Simulation summary

With PBE, we obtain for Al2NP (R-3m) a conventional cell volume (hexagonal axes) of 144.7 Å³ and a number of formula units Z of 3. With PBE, we obtain for La4O4Se3 (Amm2) a conventional cell volume of 469.7 Å³ and a number of formula units Z of 2. With r2SCAN, we obtain for AcMn2Al2 (I4/mmm) a conventional cell volume of 224.2 Å³, a number of atoms in the cell of 10 and a volume per atom of 22.42 Å³. Calculations on Nb3W2Al (P4/mmm) with HSE06 yield a conventional cell volume of 100.3 Å³, a number of atoms in the cell of 6 and a volume per atom of 16.72 Å³. Calculations on Cs2K4IBr5 (Cmmm) with HSE06 yield a conventional cell volume of 1059 Å³, a number of formula units Z of 2 and a volume per atom of 44.11 Å³. With GFN1-xTB (tight binding), we obtain for Ti3C2N (P-3m1) a conventional cell volume of 57.71 Å³ and a number of formula units Z of 1. Calculations on PdSeS (Pca21) with PBEsol yield a conventional cell volume (12 atoms) of 237.4 Å³. Calculations on Fe2CoAl2B2 (Cmmm) with r2SCAN yield a conventional cell volume (Z = 2) of 137.8 Å³. Calculations on Au2GaAlS4 (I-4) with HSE06 yield a conventional cell volume of 337.3 Å³, a number of formula units Z of 2 and a volume per atom of 21.08 Å³. Calculations on SiC (silicon carbide) (P-6m2) with non-SCC DFTB (tight binding) yield a conventional cell volume of 23.26 Å³, a number of formula units Z of 1 and a volume per atom of 11.63 Å³. Calculations on WOCl4 (tungsten oxytetrachloride) (I4) with LAK yield a conventional cell volume of 285.7 Å³ and a number of atoms in the cell of 12. With r2SCAN+U, we obtain for Cu(BrO3)2 (P2_1) a conventional cell volume (Z = 2) of 256.5 Å³ and a volume per atom of 14.25 Å³. Calculations on wolframite-type MgWO4 (P2/c) with PET-OMAD-S (machine-learned potential) yield a conventional cell volume of 131.6 Å³ and a number of atoms in the cell of 12. Calculations on Cu3Sn (P6_3/mmc) with PBEsol yield a conventional cell volume (Z = 2) of 110.8 Å³ and a volume per atom of 13.85 Å³. Calculations on Sb2Se3 (Pnma) with PBE+D3(BJ) yield a conventional cell volume of 526.9 Å³, a number of atoms in the cell of 20 and a volume per atom of 26.35 Å³. With RPBE, we obtain for L21 Ni2ZnGe a conventional cell volume of 205.4 Å³, a number of atoms in the cell of 16 and a volume per atom of 12.84 Å³.